## Ti2Nb2C3 (I4/mmm)
PBEsol results
lowest optical-branch frequency at the BZ center (negative for an imaginary mode): 212.0 cm-1
phonon contribution to the basal-plane electrical resistivity at 300 K: 24.12 μΩ-cm
phonon-limited resistivity along the c axis at 300 K: 41.27 μΩ-cm
electron-phonon mass enhancement parameter λ: 0.476
electron MFP at 300 K: 4.156 nm

## Ag3Zn5 (Cmmm)
PBEsol results
lowest optical-branch frequency at the BZ center (negative for an imaginary mode): 47.51 cm-1
electron-phonon mass enhancement parameter λ: 0.397
electron MFP at 300 K: 16.36 nm

## ZrSnO4 (Cmmm), under 2 GPa
HSE06 results
lowest optical-branch frequency at the BZ center (negative for an imaginary mode): 126.0 cm-1

## TaSe4 (P4/mcc)
PET-OMAD-S (machine-learned potential) results
lowest optical-branch frequency at the BZ center (negative for an imaginary mode): 87.19 cm-1

## Ba2TlSbO6 (I4/m), under 8 GPa
PET-OMAD-S (machine-learned potential) results
lowest optical-branch frequency at the BZ center (negative for an imaginary mode): 56.51 cm-1

## Ge5SSe2Te2 (I4mm)
MACE-MPA-0 (machine-learned potential) results
lowest optical-branch frequency at the BZ center (negative for an imaginary mode): -103.6 cm-1

## NiAs-type titanium monosulfide, +1.5% shear deformation between [11-20] and [1-100]
PBEsol results
lowest optical-branch frequency at the BZ center (negative for an imaginary mode): 253.6 cm-1

## Sc2MnRu2Sn (P-3m1)
PBEsol results
lowest optical-branch frequency at the BZ center (negative for an imaginary mode): 104.2 cm-1